First-principles data

## tetragonal GeO2(110)/rhombohedral MoS2(0001) interface
r2SCAN+rVV10 results
separation work: 0.34 J/m²
closest atomic contact across the interface: 3.00 angstrom
interface dipole (ID): -0.08 eV